DFT results

Q: What does r²SCAN give for the thulium cobalt boride TmCoB in P4/nmm?
A: The bulk modulus is 100 GPa.

Q: What does a dielectric-dependent hybrid + SOC give for BaHf0.25Zr0.75O3/Pb0.5Ba0.5ZrO3, strained to Ba0.5Pb0.5SnO3 (001) (remark: this method failed a lab check: barrier for electrons)?
A: The electron barrier from the first layer into the second is -0.219 eV.

Q: What does r2SCAN shifted to the HSE06 gap give for Cs2ZnGe2O6 in C2221?
A: The onset of direct absorption at 1 per μm is 5.00 eV, the theoretical onset above band gap is 0.10 eV, the onset of direct absorption at 10 per μm is 6.00 eV, the direct absorption at 589 nm is 0.00 per μm and the efficiency of an ideal solar cell 0.5 μm thick by direct absorption is 0.0 %.

Q: What does r2SCAN+rVV10 give for the (10-17) surface of Bi2TeSe2 in R-3m?
A: The surface energy is 0.48 J/m2.

Q: What does r²SCAN give for the iron gallium phosphide Fe5GaP in P4/mmm?
A: The electrons per atom (filled shells, P 3p) is 4.0 and the band centre from the Fermi level (filled shells, P 3p) is -5.47 eV.

Task: estimate the r²SCAN result for osmium-189 Mössbauer spectra of osarsite (OsAsS) in P2_1/c.
Answer: isomer shift against a source of ¹⁸⁹Ir (Os) 0.56 mm/s

Q: What does r2SCAN+rVV10 give for C15H17CuN5O in P21?
A: The magnetic moment is 0.03 μB/atom.

Task: estimate the r²SCAN result for the lanthanum cobalt gallium nitride LaCoGaN in P4/nmm.
Answer: bulk modulus 121 GPa

Q: What does r²SCAN give for the calcium rhodium boride CaRh12B6 in R-3m?
A: The plasma frequency is 3.10 eV, the rms Fermi velocity is 2.43 ×10⁵ m/s, the resistivity times mean free path is 14.0 ×10⁻¹⁶ Ω m², the lowest plasma frequency is 2.95 eV, the highest plasma frequency is 3.36 eV and the resistivity times mean free path along best axis is 13.0 ×10⁻¹⁶ Ω m².

Task: estimate the GGA-PBEsol result for YInHf2O7 in Imma.
Answer: formation energy -3.02 eV/atom

Task: estimate the r²SCAN result for the cadmium rhodium neptunium oxide CdRhNpO6 in P-31c.
Answer: distance to the next valence band of its spin 0.13 eV

Q: What does a dielectric-dependent hybrid + SOC give for NaSb0.75Ta0.25O3/PbTiO3, strained to SrHf0.25Ti0.75O3 (001)?
A: The hole barrier from the first layer into the second is -1.71 eV, the theoretical first layer's gap is 3.98 eV and the theoretical second layer's gap is 2.44 eV.

Q: What does r²SCAN give for Sc4PtAg3 intermetallic in P4/mmm?
A: The formation energy is -0.54 eV/atom.

Task: estimate the r²SCAN result for Ru2Ni in P-62m.
Answer: lattice constant a 4.584 Å, lattice constant c 4.154 Å, density 11.46 g/cm³ and mean distance to the nearest neighbour 2.574 Å

Task: estimate the r2SCAN + SOC result for holes in NaCuO2 in C2/m (remark: The undoped crystal's own electrons and holes change the coefficient by 10 μV/K or more up to 10¹⁸ per cm³ at 600 K and up to 10¹⁹ at 900 K, and the second set's often at heavier doping and lower temperature too. Those values, of which some even have their sign reversed, hang on the gap, and on giving electrons and holes the same relaxation time. r2SCAN usually makes a gap too narrow. HSE06 gives these bands a gap of 2.52 eV).
Answer: Seebeck coefficient at 600 K (doping 1e+18 per cm³) 749 μV/K, Seebeck coefficient at 600 K (doping 1e+19 per cm³) 664 μV/K, Seebeck coefficient at 600 K (doping 1e+20 per cm³) 467 μV/K and Seebeck coefficient at 600 K (doping 1e+21 per cm³) 270 μV/K

Task: estimate the r²SCAN result for the yttrium rhodium silicide YRhSi in Pnma.
Answer: resistivity at 300 K of a square wire 8 nm wide in r2SCAN, with any correction for spin-orbit coupling 48.4 μΩ cm, Drude lifetime of the electrons at 300 K 10.6 fs, phonon-limited resistivity at 77 K by Ziman's formula in r2SCAN, with any correction for spin-orbit coupling 8.00 μΩ cm, plasma energy in r2SCAN 2.98 eV, rise of the phonon-limited resistivity with temperature at 300 K in r2SCAN, with any correction for spin-orbit coupling 0.368 % per K and ratio of the highest to the lowest resistivity by direction in r2SCAN, with any correction for spin-orbit coupling 2.18